InSnRbBr4Cl2 (space group C2), -2.4% biaxial strain in the (001) plane; r2SCAN+D3(BJ) (remark: without LO-TO splitting); highest-frequency Γ mode without LO–TO splitting 245 cm-1
KLaGeS4 (space group P21); r2SCAN+rVV10; C44 9.8 GPa; C55 15.5 GPa; C66 14.0 GPa; C15 -9.8 GPa; C25 1.0 GPa; C35 0.3 GPa